First-principles data

## LaScTe2 (space group R-3m, no. 166)
r2SCAN+rVV10 results
tellurium 5s band centre (filled states only, Fermi level at zero): -12.55 eV
occupation n_5p per Te atom: 4.5
tellurium 5p band centre (filled states only, Fermi level at zero): -4.29 eV

## La3Sn4Bi (space group I4/mcm, no. 140)
r2SCAN meta-GGA results
tin 5p band centre (filled states only, Fermi level at zero): -2.75 eV
occupation n_6s per Bi atom: 1.5
bismuth 6s band centre (filled states only, Fermi level at zero): -10.89 eV
occupation n_6p per Bi atom: 3.5
bismuth 6p band centre (filled states only, Fermi level at zero): -2.35 eV

## Y3InC (space group Pm-3m, no. 221)
r2SCAN meta-GGA results
carbon 2p band centre (filled states only, Fermi level at zero): -1.93 eV

## La8AuAs3Te4 (space group R-3m, no. 166)
r2SCAN+rVV10 results
tellurium 5p band centre (filled states only, Fermi level at zero): -3.59 eV

## YMg2CBi (space group P4/mmm, no. 123)
r2SCAN meta-GGA results
bismuth 6p band centre (filled states only, Fermi level at zero): -2.86 eV

## Sn3TeSe2 (space group Immm, no. 71)
r2SCAN+rVV10 results
tellurium 5p band centre (filled states only, Fermi level at zero): -3.41 eV
occupation n_4p per Se atom: 4.5
selenium 4p band centre (filled states only, Fermi level at zero): -3.58 eV

## Y2AlSnC (space group P4/mmm)
r2SCAN meta-GGA results
tin 5p band centre (filled states only, Fermi level at zero): -2.54 eV
occupation n_2p per C atom: 3.5
carbon 2p band centre (filled states only, Fermi level at zero): -3.48 eV